Calculated properties

Q: What does HSE06 + SOC give for holes in ZrTiO4 (space group I41/a)?
A: The Seebeck coefficient at 900 K (doping 1e+18 per cm³) is 836 μV/K, the Seebeck coefficient at 900 K (doping 1e+19 per cm³) is 638 μV/K, the Seebeck coefficient at 900 K (doping 1e+20 per cm³) is 440 μV/K and the Seebeck coefficient at 900 K (doping 1e+21 per cm³) is 248 μV/K.

Task: estimate the HSE06 + SOC result for n-type carriers in BiLaO$_{3}$ (space group R3c).
Answer: Seebeck coefficient at 900 K (doping 1e+18 per cm³) -764 μV/K, Seebeck coefficient at 900 K (doping 1e+19 per cm³) -566 μV/K, Seebeck coefficient at 900 K (doping 1e+20 per cm³) -367 μV/K and Seebeck coefficient at 900 K (doping 1e+21 per cm³) -170 μV/K

Q: What does HSE06 + SOC give for n-type carriers in BiNSr$_{4}$Te (space group I4mm)?
A: The Seebeck coefficient at 900 K (doping 1e+18 per cm³) is -505 μV/K, the Seebeck coefficient at 900 K (doping 1e+19 per cm³) is -320 μV/K and the Seebeck coefficient at 900 K (doping 1e+20 per cm³) is -149 μV/K.

Q: What does r2SCAN + SOC give for p-type carriers in AgAuTe (space group C2/m) (remark: The undoped crystal's own electrons and holes change the coefficient by 10 μV/K or more up to 10²¹ per cm³ at 300 K, up to 10²¹ at 600 K and up to 10²¹ at 900 K, and the second set's often at heavier doping and lower temperature too. Those values hang on the overlap, and on giving electrons and holes the same relaxation time. r2SCAN can close a real gap. HSE06 gives these bands no gap)?
A: The Seebeck coefficient at 900 K (doping 1e+18 per cm³) is 19 μV/K, the Seebeck coefficient at 900 K (doping 1e+19 per cm³) is 19 μV/K, the Seebeck coefficient at 900 K (doping 1e+20 per cm³) is 22 μV/K and the Seebeck coefficient at 900 K (doping 1e+21 per cm³) is 34 μV/K.